| crystal | symmetry | system | theory | electronic specific heat coefficient [mJ/(mol K²)] |
|---|---|---|---|---|
| Ti₂Pt₃Zn | C2/m, no. 12 | - | PBEsol+DMFT | 15.414 |
| ScCoNiGe₂ | I4̄m2, no. 119 | - | PBEsol+DMFT | 15.295 |
| ZrTiNSe | P-6m2 | - | PBEsol+DMFT | 4.836 |
| (112̄0)-oriented NbInS₂ surface | P6̄m2, no. 187 | film 6.6 angstroms in thickness | PBEsol+DMFT | 4.520 |
| Co₄NiPt₃ | Cm, no. 8 | cell parameters taken from Co₄PdPt₃ | PBEsol+DMFT | 165.04 |
| Mo3As | Pm-3n | - | PBEsol+DMFT | 5.748 |
| VSnPt2Se8 | C2/m | sheet, 1 layer | PBEsol+DMFT | 20.89 |
| (110)-oriented RhNiZn₂ surface | Fm3̄m, no. 225 | film 4.1 angstroms in thickness | PBEsol+DMFT | 14.052 |
| RuCoSi | P4/nmm, no. 129 | - | PBEsol+DMFT | 13.977 |
| RhAl₃ | Cmcm, no. 63 | - | PBEsol+DMFT | 1.688 |
| PdSb₂ | Pnnm, no. 58 | - | PBEsol+DMFT | 3.246 |
| Cr₇Al₂ | P3̄m1, no. 164 | - | PBEsol+DMFT | 21.204 |
| TiCuAl | Imma | - | PBEsol+DMFT | 16.212 |
| V₂W | I4/mmm, no. 139 | - | PBEsol+DMFT | 10.674 |
| Co3PtCu4 | P2/m | -0.8% biaxial strain in the (001) plane | PBEsol+DMFT | 145.12 |
| HfVSe2Te2 | P3m1 | - | PBEsol+DMFT | 39.510 |